With PET-OMAD-S (machine-learned potential), we obtain for K₂HfNbO₆ (potassium hafnium niobium oxide) (space group #225) (remark: without LO-TO splitting) a highest Γ-point phonon frequency of 837 cm⁻¹. With PET-OMat-S (machine-learned potential), we obtain for hafnium niobium arsenide (Hf$_2$NbAs) (space group P4/mmm, No. 123) (remark: without LO-TO splitting) a highest Γ-point phonon frequency of 186 cm⁻¹.